DFT results

Task: estimate the HSE06 + SOC result for electrons in cubic F6 K2 Na1 Tl1 (space group Fm-3m, #225).
Answer: highest power factor over relaxation time (300 K) 3.4 ×10¹⁰ W/(m K² s), highest power factor over relaxation time (600 K) 9.3 ×10¹⁰ W/(m K² s) and highest power factor over relaxation time (900 K) 16 ×10¹⁰ W/(m K² s)

Task: estimate the HSE result for holes in tetragonal neodymium oxytelluride (Nd2O2Te) (space group I4/mmm, #139).
Answer: highest power factor over relaxation time (300 K) 37 ×10¹⁰ W/(m K² s), highest power factor over relaxation time (600 K) 84 ×10¹⁰ W/(m K² s) and highest power factor over relaxation time (900 K) 130 ×10¹⁰ W/(m K² s)

Task: estimate the r²SCAN + SOC result for holes in monoclinic In1 S3 Si1 (space group C2/m, #12).
Answer: highest power factor over relaxation time (300 K) 15 ×10¹⁰ W/(m K² s), highest power factor over relaxation time (600 K) 23 ×10¹⁰ W/(m K² s) and highest power factor over relaxation time (900 K) 28 ×10¹⁰ W/(m K² s)

Task: estimate the HSE06 + SOC result for electrons in tetragonal Be1 Hg1 Se2 (space group I-42d, #122).
Answer: highest power factor over relaxation time (with a coefficient of at least 100 microvolt per K, 900 K) 7.7 ×10¹⁰ W/(m K² s)

Task: estimate the HSE06 + SOC result for holes in trigonal Bi2 La1 Li3 (space group P-3m1, #164).
Answer: highest power factor over relaxation time (300 K) 2.9 ×10¹⁰ W/(m K² s), highest power factor over relaxation time (600 K) 12 ×10¹⁰ W/(m K² s) and highest power factor over relaxation time (900 K) 28 ×10¹⁰ W/(m K² s)

Task: estimate the HSE06 + SOC result for holes in Cs2(N3)Br (space group P4/mbm).
Answer: highest power factor over relaxation time (300 K) 6.7 ×10¹⁰ W/(m K² s), highest power factor over relaxation time (600 K) 11 ×10¹⁰ W/(m K² s) and highest power factor over relaxation time (900 K) 13 ×10¹⁰ W/(m K² s)

Q: What does r²SCAN + SOC give for electrons in trigonal cesium tellurite (Cs2TeO3) (space group P321, #150)?
A: The highest power factor over relaxation time (300 K) is 10 ×10¹⁰ W/(m K² s), the highest power factor over relaxation time (600 K) is 18 ×10¹⁰ W/(m K² s) and the highest power factor over relaxation time (900 K) is 20 ×10¹⁰ W/(m K² s).

Task: estimate the r²SCAN + SOC result for holes in tetragonal ordered AlAs0.5P0.5 (space group P-4m2, #115).
Answer: highest power factor over relaxation time (300 K) 14 ×10¹⁰ W/(m K² s), highest power factor over relaxation time (600 K) 48 ×10¹⁰ W/(m K² s) and highest power factor over relaxation time (900 K) 89 ×10¹⁰ W/(m K² s)

Task: estimate the r²SCAN + SOC result for holes in CuGePS (space group R3m) (remark: The undoped crystal's own electrons and holes change the coefficient by 10 μV/K or more up to 10¹⁹ per cm³ at 300 K, up to 10²⁰ at 600 K and up to 10²⁰ at 900 K, and the second set's often at heavier doping and lower temperature too. Those values, of which some even have their sign reversed, hang on the gap, and on giving electrons and holes the same relaxation time. r2SCAN usually makes a gap too narrow. HSE06 gives these bands a gap of 0.63 eV).
Answer: highest power factor over relaxation time (300 K) 9.1 ×10¹⁰ W/(m K² s), highest power factor over relaxation time (600 K) 22 ×10¹⁰ W/(m K² s) and highest power factor over relaxation time (900 K) 36 ×10¹⁰ W/(m K² s)

Q: What does HSE06 + SOC give for holes in orthorhombic zirconium sulfate (Zr(SO4)2) (space group Pnma, #62) (remark: The holes are so heavy that they may hop rather than move in bands, which the calculation assumes)?
A: The highest power factor over relaxation time (300 K) is 9.6 ×10¹⁰ W/(m K² s), the highest power factor over relaxation time (600 K) is 11 ×10¹⁰ W/(m K² s) and the highest power factor over relaxation time (900 K) is 11 ×10¹⁰ W/(m K² s).

Q: What does HSE06 + SOC give for holes in triclinic B1 La3 O3 S3 (space group P-1, #2)?
A: The highest power factor over relaxation time (300 K) is 4.9 ×10¹⁰ W/(m K² s), the highest power factor over relaxation time (600 K) is 11 ×10¹⁰ W/(m K² s) and the highest power factor over relaxation time (900 K) is 17 ×10¹⁰ W/(m K² s).

Task: estimate the r²SCAN + SOC result for holes in hexagonal Li3P (space group P63/mmc) (remark: The undoped crystal's own electrons and holes change the coefficient by 10 μV/K or more up to 10¹⁸ per cm³ at 900 K, and the second set's often at heavier doping and lower temperature too. Those values hang on the gap, and on giving electrons and holes the same relaxation time. r2SCAN usually makes a gap too narrow. HSE06 gives these bands a gap of 1.28 eV).
Answer: highest power factor over relaxation time (300 K) 11 ×10¹⁰ W/(m K² s), highest power factor over relaxation time (600 K) 29 ×10¹⁰ W/(m K² s) and highest power factor over relaxation time (900 K) 53 ×10¹⁰ W/(m K² s)

Q: What does r²SCAN + SOC give for electrons in rhombohedral In6 O12 Te1 (space group R-3, #148)?
A: The highest power factor over relaxation time (300 K) is 1.9 ×10¹⁰ W/(m K² s), the highest power factor over relaxation time (600 K) is 5.2 ×10¹⁰ W/(m K² s) and the highest power factor over relaxation time (900 K) is 9.4 ×10¹⁰ W/(m K² s).

Q: What does HSE06 + SOC give for electrons in SnB2S4 (space group Cccm)?
A: The highest power factor over relaxation time (300 K) is 13 ×10¹⁰ W/(m K² s), the highest power factor over relaxation time (600 K) is 29 ×10¹⁰ W/(m K² s) and the highest power factor over relaxation time (900 K) is 40 ×10¹⁰ W/(m K² s).

Task: estimate the HSE result for holes in rhombohedral S2 Sm1 Tl1 (space group R-3m, #166).
Answer: highest power factor over relaxation time (300 K) 2.6 ×10¹⁰ W/(m K² s), highest power factor over relaxation time (600 K) 7.2 ×10¹⁰ W/(m K² s) and highest power factor over relaxation time (900 K) 13 ×10¹⁰ W/(m K² s)

Q: What does r²SCAN + SOC give for electrons in orthorhombic H10 Mg3 Rb4 (space group Cmce, #64)?
A: The highest power factor over relaxation time (300 K) is 9.5 ×10¹⁰ W/(m K² s), the highest power factor over relaxation time (600 K) is 25 ×10¹⁰ W/(m K² s) and the highest power factor over relaxation time (900 K) is 37 ×10¹⁰ W/(m K² s).